## PdSe2 (C2/m)
r²SCAN results
plasma frequency: 3.09 eV
root mean square (RMS) electron velocity on the Fermi surface: 3.87 ×10⁵ m/s
bulk resistivity × electron mean free path: 22.0 ×10⁻¹⁶ Ω m²
ω_p,min: 2.45 eV
ħω_p (max): 3.62 eV
ρ × λ (best axis): 15.8 ×10⁻¹⁶ Ω m²

## InGaO3 (P61), -3% strain applied along the [0001] axis
HSEsol results
calculated lowest direct bandgap: 3.561 eV
observed: unstrained InGaO3 (β-Ga2O3 type, C2/m): band gap 3.3 eV (approximate)

## Y2Fe2GaGe2Si (Amm2)
r²SCAN results
ρ: 6.24 g cm⁻³
ΔE vs. competing phases: 27 meV/atom
energy of cohesion: 4.69 eV/atom
DOS at the Fermi level: 0.30 per eV per atom

## Cs2ZrF6 (P-3m1)
r2SCAN+SOC results
calculated lowest direct bandgap: 7.669 eV

## ordered Sn0.5Si0.5F3 (C2/c), 300 K
r²SCAN results
median mean free path of heat carriers: 3.4 nm
median heat-carrier speed: 1.8 km/s
median lifetime of the phonons responsible for heat conduction: 2.2 ps

## Sr2Pd3InGa4 (P-4m2)
r²SCAN results
density of states at the Fermi energy: 0.55 per eV per atom

## Cs2PbO2 (P-1)
r2SCAN+rVV10 results
C24: 0.4 GPa
C25: 1.0 GPa
C26: 0.4 GPa
C34: -5.0 GPa
C35: 0.7 GPa
C36: 1.0 GPa

## AgBiSiSe4 (P1)
PBEsol results
average volume per atom: 27 A^3/atom

## K2Na3Br5 (C2/m)
r²SCAN results
ΔE_f: -1.9 eV/atom

## SrPdSi (P213), (201) face
r²SCAN results
surface energy σ: 1.1 J m⁻²

## SrP3 (C2/m), at 300 K
r²SCAN results
ω at 50% κ_ph accumulation: 47 cm⁻¹
ω at 90% κ_ph accumulation: 111 cm⁻¹

## Zr2Pd3Cu2 (C2/m)
r²SCAN results
electric field gradient (EFG) V_zz at zirconium nuclei: 2.51 ×10²¹ V/m²
EFG asymmetry parameter η at the Zr site: 0.61
Zr quadrupolar coupling magnitude: 10.7 MHz
highest nuclear quadrupole resonance frequency of zirconium: 3.02 MHz
electric field gradient (EFG) V_zz at copper nuclei: 1.44 ×10²¹ V/m²
EFG asymmetry parameter η at the Cu site: 0.97